DFT results

We ran r2SCAN+rVV10 on Hg3AuBr (space group R-3m) and found that its distance between the nearest gold and mercury atoms is 2.67 Å and its distance between the nearest mercury and bromine atoms is 3.33 Å.

We ran r2SCAN+rVV10 on C28H36O2S4Si2 (space group P-1) and found that its distance between the nearest hydrogen and carbon atoms is 1.08 Å, its distance between the nearest carbon and oxygen atoms is 1.21 Å, its NN C–C separation is 1.38 Å, its distance between the nearest carbon and sulfur atoms is 1.72 Å and its distance between the nearest silicon and carbon atoms is 1.87 Å.

We ran r2SCAN+rVV10 on SnCa3I8 (space group R-3m) and found that its distance between the nearest calcium and iodine atoms is 3.13 Å and its distance between the nearest tin and iodine atoms is 3.17 Å.

When IrTl2Na2O6 (space group C2/m) is calculated with r²SCAN, the distance between the nearest iridium and oxygen atoms is 1.97 Å, the distance between the nearest thallium and oxygen atoms is 2.32 Å and the distance between the nearest sodium and oxygen atoms is 2.37 Å.

We ran r²SCAN on Ba6Cu2Al (space group Immm) and found that its NN Cu–Cu separation is 2.43 Å, its distance between the nearest barium and copper atoms is 3.31 Å and its distance between the nearest barium and aluminum atoms is 3.55 Å.

When Y3ScRu8 (space group R3m) is calculated with r²SCAN, the NN Ru–Ru separation is 2.59 Å, the distance between the nearest yttrium and ruthenium atoms is 3.03 Å and the distance between the nearest scandium and ruthenium atoms is 3.05 Å.

We ran r²SCAN on Sc6FeGa2 (space group P-62m) and found that its distance between the nearest scandium and iron atoms is 2.62 Å and its distance between the nearest scandium and gallium atoms is 2.96 Å.

We ran r²SCAN on Tl2Li2SeS3 (space group C2) and found that its distance between the nearest lithium and sulfur atoms is 2.43 Å, its distance between the nearest thallium and sulfur atoms is 2.55 Å and its distance between the nearest lithium and selenium atoms is 2.56 Å.

We ran r²SCAN on Al2Ir3Fe (space group P4/mmm) and found that its distance between the nearest iridium and aluminum atoms is 2.58 Å and its distance between the nearest iron and iridium atoms is 2.61 Å.

When GaAgSrF6 (space group P-31c) is calculated with r²SCAN, the distance between the nearest gallium and fluorine atoms is 1.90 Å, the distance between the nearest strontium and fluorine atoms is 2.46 Å and the distance between the nearest silver and fluorine atoms is 2.47 Å.

When Ir3PdBa2O12 (space group R-3m) is calculated with r²SCAN, the distance between the nearest iridium and oxygen atoms is 1.90 Å, the distance between the nearest palladium and oxygen atoms is 2.01 Å and the distance between the nearest barium and oxygen atoms is 2.90 Å.

We ran r²SCAN on low-temperature GaLiSi2O6 clinopyroxene and found that its distance between the nearest silicon and oxygen atoms is 1.59 Å, its distance between the nearest gallium and oxygen atoms is 1.89 Å and its distance between the nearest lithium and oxygen atoms is 2.04 Å.